r2SCAN with HSE06 band edges predicts that In(Cd) in ordered Mg₀.₂₅Cd₀.₇₅O [P4̄3m] (at the chemical potential limit most favorable to the defect) (remark: Its formation energy is below zero at every Fermi level, so either the crystal takes up this defect in bulk, or a competing phase that would limit it isn't listed) has an E_form (EF at midgap) of -1.46 eV.
r2SCAN+U gives K₄Fe₄(PO₄)₅ [Cc] a B0 of 57 GPa.
r2SCAN+rVV10 predicts that Y8GeBi3Te4 [R-3m] has an unscreened free-electron (Drude) plasma energy of 3.87 eV, a lowest volume plasmon energy Ep of 1.09 eV, a transparency window width above the plasmon energy of 0.00 eV, an absorptance averaged over the solar spectrum in the opaque limit of 62 %, a visible light transmission (VLT) through a 10 nm film of 40 % and a hyperbolic bandwidth of 0.00 eV.
r2SCAN with HSE06 band edges predicts that C(Al) in Al₅C₃N [P6₃mc] (Wyck. 2b, frac. coords. 1/3 2/3 0.08) (remark: further charges may be stable) has a transition level ε(+/0) measured from the VBM of 1.60 eV and a transition level ε(+/0) measured down from the CBM of 0.02 eV.
r2SCAN gives CaNiSi [P4/nmm] (remark: metallic, and in good metals electrons carry most of the heat) a ratio of bulk to shear moduli (K/G) of 1.59, a compressional wave velocity of 5.70 km/s, a transverse sound velocity of 3.34 km/s, an average elastic wave velocity vm of 3.70 km/s, a Debye temp. of 417 K and a κ_min of 0.99 W/(m K).
r2SCAN+rVV10 gives a tantalum (110) (Im3̄m)/zinc sulfide (110) (F4̄3m) stack (remark: this method failed a lab check: work of separation) an interfacial work of separation of 2.58 J/m2.
HSE06 gives ordered Hg₀.₂₅Mg₀.₇₅Te [Amm2] (+2% axial strain along [001] at fixed cross-section) a calculated band-gap energy of 1.6 eV.
PBEsol gives Ni₅Ge₃ [C2/c] a volume of 12 A^3/atom.
r2SCAN gives PbPt(SO4)2 [C2/m] an E_hull of 28 meV atom⁻¹, an E_coh of 4.35 eV per atom, a D_calc of 5.61 g/cm^3 and a formation energy with SOC of -1.224 eV per atom.
r2SCAN+rVV10 predicts that melt-quenched amorphous In₀.₃₆Sn₀.₃₄Si₀.₃Ox (remark: a learned potential made the glass) has a material density of 5.35 g/cm^3.
r2SCAN gives the (1 0 0) facet of La₅Si₃O [I4/mcm] (2 La termination above Si) an azimuthally averaged tensile surface stress of 0.8 N/m.
r2SCAN gives MgAlO(PO₄) [P2₁/c] a C46 of 14.1 GPa.
r2SCAN predicts that TiNi2Zn3 [Fd-3m] has a B0 of 128 GPa.
r2SCAN+rVV10 gives LaSnBr₅ [P2₁/m] a number of electrons in occupied 5d states per La atom of 1.7, a number of electrons in occupied 4f states per La atom of 0.2, a band center ε_4f − E_VBM of occupied La states of -1.53 eV, a number of electrons in occupied 5s states per Sn atom of 2.0, a band center ε_5s − E_VBM of occupied Sn states of -4.61 eV and a number of electrons in occupied 5p states per Sn atom of 1.4.
r2SCAN gives CsSr₂GaO₄ [Cmcm] a minimum Ga–O interatomic distance of 1.82 Å, a minimum Sr–O interatomic distance of 2.48 Å and a minimum Cs–O interatomic distance of 3.16 Å.
optB88-vdW predicts that TiCo6Ge6 [P6/mmm] (-0.75% uniaxial strain along [0001]) has a D(E) averaged from about 0.4 eV below to about 0.4 eV above EF of 0.747 states/eV per atom.
r2SCAN+U predicts that Na₂NiFeF₇ [Imma] has an electric field gradient (EFG) Vzz at nickel nuclei of -2.71 ×10²¹ V/m², a η of the EFG at Ni of 0.05, a magnitude of CQ(Ni) of 10.6 MHz, a frequency of the uppermost Ni NQR line of 5.31 MHz, an electric field gradient (EFG) Vzz at iron nuclei of 3.18 ×10²¹ V/m² and a η of the EFG at Fe of 0.33.
LDA gives C(N) (site 6 of 8) in ordered Sc₀.₅Ga₀.₁₂₅Al₀.₃₇₅N [Cm] (1-in-24 replacement) a total magnetic moment per cell of 1 Bohr magnetons and a largest local spin magnetic moment μ_spin of 0.622 Bohr magnetons.
r2SCAN+rVV10 predicts that Ba₂Sr₂As₂O [I4/mmm] has a phonon free energy Fph(50 K) of 24 meV atom⁻¹, a phonon free energy Fph(100 K) of 17 meV atom⁻¹, a phonon free energy Fph(200 K) of -9 meV atom⁻¹, a phonon free energy Fph(298 K) of -46 meV atom⁻¹, a phonon free energy Fph(600 K) of -204 meV atom⁻¹ and a phonon free energy Fph(1000 K) of -473 meV atom⁻¹.
r2SCAN+rVV10 predicts that Na2UPuTe4 [P2/m] has a magnetic polarization J of 0.36 T and a degree of spin polarisation at the Fermi energy of 100 %.
vdW-DF3-opt2 predicts that Hf2SeTe3 [Pm] (remark: doubtful: it includes the strain energy of another functional's geometry) has a formation energy of -0.9 eV per atom.
r2SCAN predicts that the (101) surface of TaSiAs [P4/nmm] (ending in As over Si) has an E_vac − EF of 5.0 eV.
r2SCAN+rVV10 gives SbAsTeSe₂ [R3m] a phonon free energy Fph(50 K) of 19 meV atom⁻¹, a phonon free energy Fph(100 K) of 12 meV atom⁻¹, a phonon free energy Fph(200 K) of -17 meV atom⁻¹, a phonon free energy Fph(298 K) of -57 meV atom⁻¹, a phonon free energy Fph(600 K) of -224 meV atom⁻¹ and a phonon free energy Fph(1000 K) of -506 meV atom⁻¹.
HSE06 + SOC predicts that negative charge carriers (e⁻) in vacancy-ordered double perovskite cesium hexaiodoplatinate(IV) has a thermopower S with 1e+18 carriers/cm³ at 900 K of -559 μV/K, a thermopower S with 1e+19 carriers/cm³ at 900 K of -407 μV/K, a thermopower S with 1e+20 carriers/cm³ at 900 K of -217 μV/K and a thermopower S with 1e+21 carriers/cm³ at 900 K of -62 μV/K.